Calculations on KCmSe2 [R-3m] with DFT-HSE06 yield a computed minimum vertical gap between the valence and conduction bands of 2.78 eV and a computed band-gap energy (incl. SOC) of 2.62 eV.
With DFT-r2SCAN, we obtain for Mn4Pd5In [Pmmm] an average Mn Bader charge of 0.79 e, an average Pd Bader charge of -0.74 e and an average In Bader charge of 0.55 e.
Calculations on BaMg9Pd3 [C2/m] with DFT-r2SCAN (remark: metallic, and in good metals electrons carry most of the heat) yield a Pugh ratio (K/G) of 2.62, a speed of longitudinal sound waves of 4.34 km s⁻¹, a transverse elastic wave velocity vt of 2.18 km s⁻¹, a vm of 2.45 km s⁻¹, a T_Debye of 263 K and a κL,min of 0.63 W/(m·K).
With r2SCAN+rVV10, we obtain for Rb2Sc2Bi2S [I4/mmm] a 6p-projected electron count per Bi site in the occupied bands of 4.2, a band center ε_6p − EF of occupied Bi states of -1.61 eV, a 3p-projected electron count per S site in the occupied bands of 4.8 and a band center ε_3p − EF of occupied S states of -4.68 eV.
Calculations on Mg2Si [Fm-3m] (under biaxial strain of +3% in the (110) plane, other dimensions fixed) with DFT-r2SCAN yield a mean nearest-neighbour distance of 2.770 Å, a shortest Mg nearest-neighbour distance of 2.770 Å and a maximum distance from Mg to its first-shell neighbors of 2.820 Å.
With r2SCAN with HSE06 band edges, we obtain for Zn-site Al in CuZnGaSe3 [Cm] (growth conditions giving the lowest defect formation energy) a formation energy in the +1 charge state with the Fermi level at the valence band maximum of -0.23 eV and a formation energy in the 0 charge state with the Fermi level at the valence band maximum of 0.94 eV.
With DFT-PBEsol, we obtain for LaYIn6 [P4/mmm] a bulk resistivity at room temperature of 15.6 μΩ cm.
Calculations on CsNaGeF6 [Pbcm] with DFT-r2SCAN yield a computed energy band gap of 7.04 eV.
With r2SCAN+U, we obtain for NiV2O6 [P-31m] a shortest V–O bond length of 1.86 Å and a shortest Ni–O bond length of 2.07 Å.
With DFT-r2SCAN, we obtain for Fe-site Mn in CuFeCl3Br [P1] (1 out of 4) a total spin moment ms of the cell of 1 μ_B and a highest spin magnetic moment among all atomic sites of 4.159 μ_B.
With DFT-r2SCAN, we obtain for a La2CoSi3(10-10) slab [P6/mmm] (terminated by a half-occupied layer of La over 2 Si) an outward displacement of the outermost La atoms relative to the slab centre of -0.17 Å.
With r2SCAN+rVV10, we obtain for AgCd2InSe4 [I-42m] an E_f of -0.61 eV atom⁻¹.
With DFT-r2SCAN, we obtain for Ag2Te3 [Fdd2] (+5.4% shear deformation between [001] and [100]) (remark: doubtful: the gap is so narrow that the bands may be crossed or inverted) a computed energy band gap of 0.06 eV.
With r2SCAN+rVV10, we obtain for InI [Cmcm] a root-mean-square displacement of In along one axis at 0 K of 0.059 Å and a root-mean-square displacement of I along one axis at 0 K of 0.050 Å.
With PBEsol+D3(BJ), we obtain for Ne [Im-3m] an average electron effective mass of 0.80 m0. Experimentally, Ne (solid, Fm-3m) has an electron mass of 0.5 m_e (from Wannier series of methyl iodide impurity, impurity absorption spectra).
Calculations on ZnPd(NH3)4(C2O4)2·4H2O [I222] with r2SCAN+rVV10 yield an electric field gradient Vzz at N of -2.76 ×10²¹ V/m², a quadrupole asymmetry parameter for nitrogen of 0.24, a size of the N NMR quadrupolar coupling CQ of 1.36 MHz, a highest N NQR frequency of 1.10 MHz, an electric field gradient Vzz at Zn of 3.03 ×10²¹ V/m² and a quadrupole asymmetry parameter for zinc of 0.10.